Simulation summary

crystal	space group	system	method	remark	result
TiCr2/GaN (0001) interface	-	-	r2SCAN with HSE06 band edges	this method failed its lab check	Schottky barrier Φn 0.56 eV; Schottky barrier Φp 2.60 eV
TlAgS	Pbca	temperature: 300	Boltzmann equation in PET-MAD, on a structure that the potential relaxed and DFT didn't	-	average phonon broadening relative to mode frequency at 300 K from the BTE with a machine-learning force field 11.50 %